Calculated properties

* K2NaAlP2 (Ibam): r²SCAN and r²SCAN+rVV10 maximum polar LO phonon wavenumber 402 cm^-1
* Ga5P3Te2S (Pmm2): DFT-r2SCAN maximum polar LO phonon wavenumber 392 cm^-1
* ZnAl2SeS3 (P1): DFT-r2SCAN maximum polar LO phonon wavenumber 495 cm^-1
* RuP3O9 (P-1): r²SCAN and HSE06 maximum polar LO phonon wavenumber 1285 cm^-1
* Ag3P2O7 (Imma): PBEsol+U maximum polar LO phonon wavenumber 1128 cm^-1
* GeO (Pca21): r²SCAN and r²SCAN+rVV10 maximum polar LO phonon wavenumber 657 cm^-1
* Sr3Cu2Sc2O5S2 (I4/mmm): DFT-r2SCAN maximum polar LO phonon wavenumber 805 cm^-1
* Sr2Cu3O4Cl2 (I4/mmm): PBEsol+U maximum polar LO phonon wavenumber 646 cm^-1
* BaLaCuO4 (I4mm): r²SCAN and HSE06 maximum polar LO phonon wavenumber 618 cm^-1
* double perovskite Ba2HoSbO6: DFT-r2SCAN maximum polar LO phonon wavenumber 712 cm^-1
* Sn3Se2S2 (C2/m): r²SCAN and r²SCAN+rVV10 maximum polar LO phonon wavenumber 281 cm^-1
* Sn3F8 (P21/c): r²SCAN and r²SCAN+rVV10 maximum polar LO phonon wavenumber 605 cm^-1
* Fe(SeO4)F (C2/c): r²SCAN+U and HSE06 maximum polar LO phonon wavenumber 975 cm^-1
* MnSn(BO3)2 (R-3): r²SCAN+U and HSE06 maximum polar LO phonon wavenumber 1401 cm^-1
* Ti2V2O7 (P1): r²SCAN+U and HSE06 maximum polar LO phonon wavenumber 864 cm^-1
* ZnCr2SnO6 (R3): r²SCAN+U and HSE06 maximum polar LO phonon wavenumber 714 cm^-1